First-principles data

[r²SCAN+SOC] W3Mn3C in Fd-3m: spin contribution to the magnetization = 0.40 T